r2SCAN meta-GGA predicts that Ca$_2$ZrTiSi$_2$O$_{10}$ [P$\bar{1}$] has an isochoric heat capacity (50 K) of 32 J/(mol K), an isochoric heat capacity (100 K) of 106 J/(mol K), an isochoric heat capacity (200 K) of 218 J/(mol K), an isochoric heat capacity (298 K) of 282 J/(mol K), an isochoric heat capacity (600 K) of 358 J/(mol K) and an isochoric heat capacity (1000 K) of 382 J/(mol K).
PET-OMAD-S (machine-learned potential) gives GaAl$_5$As$_6$ [C222] a lowest optical phonon at the zone centre (negative if imaginary) of 76.67 cm⁻¹, a mean linear thermal expansion coefficient at 300 K of 4.165 10⁻⁶/K, a mean Grüneisen parameter at 300 K of 0.514, a heat capacity at constant pressure at 300 K of 268.7 J/(mol K) and an entropy at 298.15 K of 348.4 J/(mol K).
r²SCAN+rVV10 predicts that amorphous Ta53Ti28Nb11Si8 oxide (remark: a learned potential made the glass) has a vibrational entropy at 300 K of 2.27 k_B per atom and a zero-point energy of 75.0 meV/atom.
PBEsol+DMFT gives Ta7Ni [I4/mmm] an electronic heat capacity coefficient γ of 12.944 mJ/(mol K²).
PBEsol+DMFT gives Zr$_3$TiTa$_2$Ge$_4$ [Amm2] an electronic heat capacity coefficient γ of 10.33 mJ/(mol K²).
Experiment gives LiNbO3 (R3c) a heat capacity of 93 J/(mol K) (hexagonal, single crystal). r²SCAN+rVV10, quasi-harmonic to first order, at constant pressure, with the electrons' part, if any predicts that ferroelectric LiNbO$_3$ [R3c] has a heat capacity at constant pressure at 300 K by r2SCAN of 96.0 J/(mol K).
r2SCAN meta-GGA gives YCuAuIn [F-43m] an energy above hull of 98 meV/atom, a cohesive energy of 4.01 eV/atom, a states at Fermi level of 0.35 per eV per atom, an unenhanced Sommerfeld coefficient of 3.24 mJ/(mol K²), a density of 9.84 g/cm³ and a formation energy with spin-orbit coupling of -0.564 eV/atom.
r2SCAN meta-GGA predicts that Ba$_9$Ge$_4$O [I4/m] has an isochoric heat capacity (50 K) of 214 J/(mol K), an isochoric heat capacity (100 K) of 298 J/(mol K), an isochoric heat capacity (200 K) of 335 J/(mol K), an isochoric heat capacity (298 K) of 342 J/(mol K), an isochoric heat capacity (600 K) of 347 J/(mol K) and an isochoric heat capacity (1000 K) of 349 J/(mol K).
r2SCAN meta-GGA predicts that La$_2$Pt$_3$Sn$_5$ [Cmc2$_1$] has an energy above hull of 30 meV/atom, a cohesive energy of 4.99 eV/atom, a states at Fermi level of 0.23 per eV per atom, an unenhanced Sommerfeld coefficient of 5.5 mJ/(mol K²), a density of 10.49 g/cm³ and a formation energy with spin-orbit coupling of -0.857 eV/atom.
r2SCAN meta-GGA gives Sr$_3$CuAg$_3$ [C2/m] an energy above hull of 31 meV/atom, a cohesive energy of 2.77 eV/atom, a states at Fermi level of 0.54 per eV per atom, an unenhanced Sommerfeld coefficient of 8.89 mJ/(mol K²) and a density of 5.40 g/cm³.
r²SCAN+rVV10 predicts that ZnSn$_2$As$_3$ [Cc] has an energy above hull of 111 meV/atom, a cohesive energy of 3.05 eV/atom, a states at Fermi level of 0.34 per eV per atom, an unenhanced Sommerfeld coefficient of 4.80 mJ/(mol K²), a density of 5.44 g/cm³ and a formation energy with spin-orbit coupling of -0.084 eV/atom.
PBEsol+DMFT predicts that Rh$_3$In [Pm$\bar{3}$m] (in the unit cell of Pt$_3$In) has an electronic heat capacity coefficient γ of 15.180 mJ/(mol K²).
r²SCAN+rVV10 predicts that PtSn$_3$S$_8$ [R$\bar{3}$m] has a vibrational entropy (50 K) of 32 J/(mol K), a vibrational entropy (100 K) of 97 J/(mol K), a vibrational entropy (200 K) of 230 J/(mol K), a vibrational entropy (298 K) of 332 J/(mol K), a vibrational entropy (600 K) of 529 J/(mol K) and a vibrational entropy (1000 K) of 679 J/(mol K).
r2SCAN meta-GGA predicts that Ni7InAs2 [I4/mmm] has an energy above hull of 23 meV/atom, a cohesive energy of 4.24 eV/atom, a states at Fermi level of 0.53 per eV per atom, an unenhanced Sommerfeld coefficient of 12.4 mJ/(mol K²) and a density of 8.66 g/cm³.
a learned potential, quasi-harmonic to first order, at constant pressure, without any electrons' part, on a structure that the potential relaxed and DFT didn't gives tetragonal TlInSe$_2$ a heat capacity at constant pressure at 300 K by a learned potential of 100.8 J/(mol K).
PET-OMAD-S (machine-learned potential) predicts that CdMg$_2$S$_3$ [I$\bar{4}$m2] has a lowest optical phonon at the zone centre (negative if imaginary) of 66.17 cm⁻¹, a mean linear thermal expansion coefficient at 300 K of 5.043 10⁻⁶/K, a mean Grüneisen parameter at 300 K of 0.542, a heat capacity at constant pressure at 300 K of 134.70 J/(mol K) and an entropy at 298.15 K of 178.26 J/(mol K).
r²SCAN+U predicts that NiPtF6 [P-31c] has an isochoric heat capacity (50 K) of 27.2 J/(mol K), an isochoric heat capacity (100 K) of 72.8 J/(mol K), an isochoric heat capacity (200 K) of 132.0 J/(mol K), an isochoric heat capacity (298 K) of 160.8 J/(mol K), an isochoric heat capacity (600 K) of 188.0 J/(mol K) and an isochoric heat capacity (1000 K) of 195.2 J/(mol K).
r2SCAN meta-GGA gives CaPd(BO3)2 [R-3] a vibrational entropy (50 K) of 5 J/(mol K), a vibrational entropy (100 K) of 27 J/(mol K), a vibrational entropy (200 K) of 85 J/(mol K), a vibrational entropy (298 K) of 139 J/(mol K), a vibrational entropy (600 K) of 268 J/(mol K) and a vibrational entropy (1000 K) of 382 J/(mol K).
r²SCAN+rVV10 gives ScAsS$_3$ [Pnma] an isochoric heat capacity (50 K) of 25.5 J/(mol K), an isochoric heat capacity (100 K) of 61.5 J/(mol K), an isochoric heat capacity (200 K) of 100.0 J/(mol K), an isochoric heat capacity (298 K) of 112.5 J/(mol K), an isochoric heat capacity (600 K) of 121.5 J/(mol K) and an isochoric heat capacity (1000 K) of 123.5 J/(mol K).
r²SCAN+U, harmonic, at constant volume predicts that FeIrO$_4$ [I4$_1$md] has a harmonic heat capacity at 298 K by r2SCAN+U of 109.8 J/(mol K).
r2SCAN meta-GGA gives AgSnGeS$_4$ [Imma] an energy above hull of 101 meV/atom, a cohesive energy of 3.41 eV/atom, a states at Fermi level of 0.40 per eV per atom, an unenhanced Sommerfeld coefficient of 6.65 mJ/(mol K²), a density of 4.68 g/cm³ and a formation energy with spin-orbit coupling of -0.290 eV/atom.
PBEsol+DMFT predicts that TaFeIrZn [F-43m] has an electronic heat capacity coefficient γ of 1.864 mJ/(mol K²).
r2SCAN meta-GGA predicts that Ba$_3$Sr$_6$Ca$_2$ [C2/m] has an energy above hull of 44 meV/atom, a cohesive energy of 1.88 eV/atom, a states at Fermi level of 0.60 per eV per atom, an unenhanced Sommerfeld coefficient of 15.5 mJ/(mol K²) and a density of 2.71 g/cm³.
r²SCAN+U predicts that Cu$_3$MgFe$_4$O$_{12}$ [Im$\bar{3}$] has an energy above hull of 140 meV/atom, a states at Fermi level of 0.09 per eV per atom, an unenhanced Sommerfeld coefficient of 4.2 mJ/(mol K²) and a density of 5.36 g/cm³.
PBEsol+DMFT gives YCo [Cmcm] (in the unit cell of YGe) an electronic heat capacity coefficient γ of 8.600 mJ/(mol K²).
r2SCAN meta-GGA predicts that ZrNi$_5$B$_2$ [Immm] has an energy above hull of 24 meV/atom, a cohesive energy of 5.63 eV/atom, a states at Fermi level of 0.39 per eV per atom, an unenhanced Sommerfeld coefficient of 7.28 mJ/(mol K²) and a density of 8.08 g/cm³.
r2SCAN meta-GGA gives Al2GaInO6 [C2/c, #15] an isochoric heat capacity (50 K) of 22 J/(mol K), an isochoric heat capacity (100 K) of 61 J/(mol K), an isochoric heat capacity (200 K) of 130 J/(mol K), an isochoric heat capacity (298 K) of 174 J/(mol K), an isochoric heat capacity (600 K) of 225 J/(mol K) and an isochoric heat capacity (1000 K) of 240 J/(mol K).
r2SCAN meta-GGA gives V2Mn3Al [P4/mmm] an energy above hull of 28 meV/atom, a cohesive energy of 4.06 eV/atom, a states at Fermi level of 0.43 per eV per atom, an unenhanced Sommerfeld coefficient of 6.06 mJ/(mol K²) and a density of 5.89 g/cm³.
PBEsol+DMFT predicts that Rh2Sb [Pnma] has an electronic heat capacity coefficient γ of 5.106 mJ/(mol K²).
r2SCAN meta-GGA predicts that Ca$_2$Rh$_3$Si [R$\bar{3}$m] has an energy above hull of 0.0 meV/atom, a cohesive energy of 4.93 eV/atom, a states at Fermi level of 0.43 per eV per atom, an unenhanced Sommerfeld coefficient of 6.12 mJ/(mol K²) and a density of 6.76 g/cm³.
r2SCAN meta-GGA predicts that La$_2$Pd$_9$Au [P4/mmm] has an energy above hull of 74 meV/atom, a cohesive energy of 4.56 eV/atom, a states at Fermi level of 0.60 per eV per atom, an unenhanced Sommerfeld coefficient of 17.0 mJ/(mol K²), a density of 11.29 g/cm³ and a formation energy with spin-orbit coupling of -0.543 eV/atom.
r2SCAN meta-GGA predicts that NiAgZn2 [P4/mmm] has an energy above hull of 31 meV/atom, a cohesive energy of 2.75 eV/atom, a states at Fermi level of 0.33 per eV per atom, an unenhanced Sommerfeld coefficient of 3.12 mJ/(mol K²) and a density of 9.09 g/cm³.